Eliashberg theory (on r2SCAN's linear response, with PBEsol's spin-orbit correction) predicts that In3SbSe2 in I4/mmm, No. 139 has a linear specific heat coefficient γel (r2SCAN, incl. any SOC correction) of 8.31 mJ/(mol K²), an anisotropic Eliashberg Tc (r2SCAN, with any spin-orbit correction) of 3.4 K, a dimensionless e-ph coupling constant of 0.74, a superconducting critical temperature Tc (isotropic Migdal–Eliashberg, r2SCAN, with any spin–orbit coupling correction) of 3.2 K, a r2SCAN Fermi-surface spread of the superconducting gap Δk, including any spin-orbit correction of 52 % and a clean-limit London penetration depth (r2SCAN, with any spin-orbit correction) of 49 nm.

r2SCAN with the coupling to phonons predicts that Sc4S3 in Cmmm, No. 65 has a linear specific heat coefficient γel (r2SCAN, incl. any SOC correction) of 11.28 mJ/(mol K²).

r2SCAN with the coupling to phonons predicts that Sc2N in R-3m, No. 166 has a linear specific heat coefficient γel (r2SCAN, incl. any SOC correction) of 7.33 mJ/(mol K²).

r2SCAN with the coupling to phonons predicts that Ti7Al in P-6m2, No. 187 (spin-orbit: if heavy) has a linear specific heat coefficient γel (r2SCAN, incl. any SOC correction) of 23.72 mJ/(mol K²).